We ran r2SCAN+rVV10 on Pb(111)/OsB2(110) (ruthenium diboride structure) and found that its separation work is 1.48 J/m^2, its W_adh (upper limit 2 × metal surface energy) is 0.93 J/m^2, its wetting angle is 0 ° and its equilibrium interface separation d_eq is 2.42 angstrom. We ran r2SCAN+rVV10 on InGaAs2(112) [zincblende (110)] on Ba3MgNb2O9(01-11), lattice match 3 and found that its ideal work of separation (W_sep) is 0.609 J/m^2, its minimum distance across the interface d_min is 1.88 angstrom and its interface dipole barrier is 1.06 eV. When Ni(111) on Al2SiO5(001) (andalusite structure) is calculated with r2SCAN+rVV10 (remark: this method failed a lab check: a work of adhesion's change between two substrates), the separation work is 1.05 J/m^2, the W_adh (upper limit 2 × metal surface energy) is 1.05 J/m^2 and the wetting angle is 125 °. We ran r2SCAN+rVV10 on YNi2(100) on Cr3Si(100) and found that its ideal work of separation (W_sep) is 3.95 J/m^2, its minimum distance across the interface d_min is 2.20 angstrom and its work function difference (YNi2 minus Cr3Si) is -0.13 eV. We ran r2SCAN+rVV10 on ScRh3(110) on Bi2Te3(0001) (remark: this method failed a lab check: work of separation) and found that its ideal work of separation (W_sep) is 2.31 J/m^2. When Fm-3m Ni(100) on Fm-3m CaO(100) is calculated with r2SCAN+rVV10 (remark: this method failed a lab check: work of separation), the ideal work of separation (W_sep) is 1.44 J/m^2. We ran r2SCAN+rVV10 on SbI3(0001) on Cu2CdSiS4(010) and found that its ideal work of separation (W_sep) is 0.24 J/m^2, its minimum distance across the interface d_min is 3.55 angstrom and its interface dipole barrier is -0.08 eV. When Cu2SnTe3(010) on PmPo(100) is calculated with r2SCAN+rVV10, the ideal work of separation (W_sep) is 1.07 J/m^2, the minimum distance across the interface d_min is 3.00 angstrom and the work function difference (Cu2SnTe3 minus PmPo) is 1.36 eV. When InI(010) on MgTa2O6(100) is calculated with r2SCAN+rVV10, the ideal work of separation (W_sep) is 0.26 J/m^2, the minimum distance across the interface d_min is 2.85 angstrom and the interface dipole barrier is -0.07 eV. We ran r2SCAN+rVV10 on TaB2(10-11) on YZn(110) and found that its ideal work of separation (W_sep) is 2.94 J/m^2, its minimum distance across the interface d_min is 2.24 angstrom and its work function difference (TaB2 minus YZn) is 0.798 eV. When LaGa2(0001) on CrSb(0001) is calculated with r2SCAN+rVV10, the ideal work of separation (W_sep) is 3.11 J/m^2, the minimum distance across the interface d_min is 3.21 angstrom and the work function difference (LaGa2 minus CrSb) is -1.38 eV. We ran r2SCAN+rVV10 on Pm-3m PbTiO3(110) on R-3m TlBiS2(10-14), fit 2 and found that its ideal work of separation (W_sep) is 0.798 J/m^2, its minimum distance across the interface d_min is 2.24 angstrom and its interface dipole barrier is -0.539 eV. When R-3m RbTbS2(10-14) on P-3m1 CaMg2As2(10-11) is calculated with r2SCAN+rVV10, the ideal work of separation (W_sep) is 0.746 J/m^2, the minimum distance across the interface d_min is 2.45 angstrom and the interface dipole barrier is -0.510 eV. We ran r2SCAN+rVV10 on Ni3S2(10-11) on Bi4Te3(10-11), lattice match 2 (remark: this method failed a lab check: work of separation) and found that its ideal work of separation (W_sep) is 0.804 J/m^2. When Pnma SrZrO3(001) on F-43m InP(110) is calculated with r2SCAN+rVV10, the ideal work of separation (W_sep) is 1.27 J/m^2, the minimum distance across the interface d_min is 2.15 angstrom and the interface dipole barrier is -1.77 eV. When R-3m Sb2Te3(0001) on F-43m CdS(111)A is calculated with r2SCAN+rVV10, the ideal work of separation (W_sep) is 0.375 J/m^2, the minimum distance across the interface d_min is 3.18 angstrom and the interface dipole barrier is -0.450 eV. We ran r2SCAN+rVV10 on Cr(110)/LaScO3(100) (orthorhombic perovskite structure) (remark: this method failed a lab check: a work of adhesion's change between two substrates) and found that its separation work is 2.12 J/m^2, its W_adh (upper limit 2 × metal surface energy) is 2.12 J/m^2 and its wetting angle is 109 °. We ran r2SCAN+rVV10 on GaS(0001) on Ge(111) and found that its ideal work of separation (W_sep) is 0.373 J/m^2, its minimum distance across the interface d_min is 3.25 angstrom and its interface dipole barrier is -0.454 eV. We ran r2SCAN+rVV10 on monoclinic BiVO4(010) on Bi2Te2S(0001) and found that its ideal work of separation (W_sep) is 0.31 J/m^2, its minimum distance across the interface d_min is 3.12 angstrom and its interface dipole barrier is 0.35 eV. When Amm2 BaTiO3(010) on F-43m CdTe(110) is calculated with r2SCAN+rVV10, the ideal work of separation (W_sep) is 0.399 J/m^2, the minimum distance across the interface d_min is 2.20 angstrom and the interface dipole barrier is -0.536 eV. When Pt(110) on Ag2GeO3(001) is calculated with r2SCAN+rVV10 (remark: this method failed a lab check: work of separation), the ideal work of separation (W_sep) is 2.34 J/m^2. We ran r2SCAN+rVV10 on a bilayer of LuOBr and found that its work of adhesion (W_ad) is 0.277 J/m^2, its interlayer shear stiffness is 20.2 GPa/nm and its gap between the layers' outermost nuclei is 2.840 angstrom. We ran r2SCAN+rVV10 on Pd3Sn(111) on Cu(111), lattice match 2 and found that its ideal work of separation (W_sep) is 2.91 J/m^2, its minimum distance across the interface d_min is 2.44 angstrom and its work function difference (Pd3Sn minus Cu) is -0.273 eV. We ran r2SCAN+rVV10 on TaVO5(100) on LiCl(100) and found that its ideal work of separation (W_sep) is 0.168 J/m^2, its minimum distance across the interface d_min is 2.07 angstrom and its interface dipole barrier is -0.475 eV. When CuAl(001) on CrSb(0001) is calculated with r2SCAN+rVV10, the ideal work of separation (W_sep) is 2.93 J/m^2, the minimum distance across the interface d_min is 2.52 angstrom and the work function difference (CuAl minus CrSb) is 1.02 eV. When PbSe(100) on LaP(100), lattice match 2 is calculated with r2SCAN+rVV10, the ideal work of separation (W_sep) is 0.633 J/m^2, the minimum distance across the interface d_min is 2.94 angstrom and the interface dipole barrier is 0.428 eV. We ran r2SCAN+rVV10 on CaS(100) on Sb2Se3(100) and found that its ideal work of separation (W_sep) is 0.32 J/m^2, its minimum distance across the interface d_min is 2.96 angstrom and its interface dipole barrier is -0.20 eV. When LiF(100) on AlP(110), lattice match 2 is calculated with r2SCAN+rVV10, the ideal work of separation (W_sep) is 0.471 J/m^2, the minimum distance across the interface d_min is 1.81 angstrom and the interface dipole barrier is -2.63 eV. When I4/mmm Sr2TiO4(001) on Cmcm AgCuS(010) is calculated with r2SCAN+rVV10, the ideal work of separation (W_sep) is 0.61 J/m^2, the minimum distance across the interface d_min is 2.17 angstrom and the interface dipole barrier is -2.43 eV. We ran r2SCAN+rVV10 on Al(111) on Pd2Si(10−11) (Fe2P structure) (remark: this method failed its lab check) and found that its separation work is 2.66 J/m^2, its W_adh (upper limit 2 × metal surface energy) is 2.06 J/m^2 and its wetting angle is 0 °. When bilayer ZrGeTe4 is calculated with r2SCAN+rVV10 (remark: this method failed a lab check: work of separation), the work of adhesion (W_ad) is 0.356 J/m^2. We ran r2SCAN+rVV10 on Ta5N6(0001) on ScAlO3(110) (remark: this method failed a lab check: work of separation) and found that its ideal work of separation (W_sep) is 2.75 J/m^2.